DFT results

[r2SCAN meta-GGA] Pd8PTe2 (space group C2/m): states at the Fermi level = 0.45 per eV per atom
[r2SCAN meta-GGA] hexagonal Sc6AuBi2 (space group P-62m, no. 189): states at the Fermi level = 0.61 per eV per atom
[r2SCAN meta-GGA] BaCu13 (space group Fm-3c): states at the Fermi level = 0.33 per eV per atom
[r2SCAN meta-GGA] orthorhombic W5Al (space group Cmmm, no. 65): states at the Fermi level = 0.42 per eV per atom